Task: estimate the r2SCAN+D3(BJ) result for triclinic C7H9NO2Se (space group P1) (uniaxially strained by -1.2% along [001]).
Answer: volume 9.7 Å³/atom

Task: estimate the r²SCAN result for Rb2Y2PtO6 (space group C2/m).
Answer: volume 17.2 Å³/atom